Simulation summary

Compound & Space group & Functional & Highest linear electro-optical (Pockels) coefficient [pm/V] & Maximum electro-optic figure of merit n³r [pm/V] & Maximum electro-optic figure of merit n³r/ε (ε along the field) [pm/V] \\
\hline
NbTaLi$_2$O$_6$ & R3 & r2SCAN meta-GGA & 26.8 & 275 & 9.51 \\
CdMgSe$_2$ & R3m & r2SCAN and r2SCAN+rVV10 & 2.75 & 32.8 & 4.09 \\
TaO(PO$_4$) (tantalum oxyphosphate) & Cc & r2SCAN meta-GGA & 109 & 984 & 13.8 \\